DFT results

Ti12CoIn3 (space group P4/mmm) was studied in r2SCAN, where its formation energy from the elements equals -0.15 eV per atom.

The O_i defect in cubic hafnium oxysulfide (space group No. 198) was studied in r2SCAN with HSE06 band edges, where its (1+/2+) thermodynamic transition level above the valence band edge equals 0.46 eV, its (1+/2+) thermodynamic transition level below the conduction band edge equals 3.55 eV, its (0/1+) thermodynamic transition level above the valence band edge equals 0.52 eV, its (0/1+) thermodynamic transition level below the conduction band edge equals 3.49 eV, its (2-/0) thermodynamic transition level above the valence band edge equals 2.92 eV and its (2-/0) thermodynamic transition level below the conduction band edge equals 1.09 eV.

tetragonal CoNiCu(100) surface (space group No. 129) (4.9 Å thick film) was studied in r2SCAN, where its net magnetic moment μ equals 0.85 μB per atom.

orthorhombic Hf2RuSi2 (space group No. 71) was studied in r2SCAN, where its plasma energy equals 3.58 eV, its rms Fermi velocity ⟨v_F²⟩^(1/2) equals 4.24 ×10⁵ m/s, its product of resistivity and mean free path equals 17.0 ×10⁻¹⁶ Ω m², its lowest free-carrier plasma energy equals 2.71 eV, its maximum Drude plasma frequency equals 4.24 eV and its ρλ product along the best axis equals 12.1 ×10⁻¹⁶ Ω m².